Simulation summary

With the RPA on a reaction (on r2SCAN's orbitals), we obtain for Rh₂ZrGa (space group I4/mmm, no. 139) an energy to give off solid Ga by the RPA of 1.22 eV per Ga atom.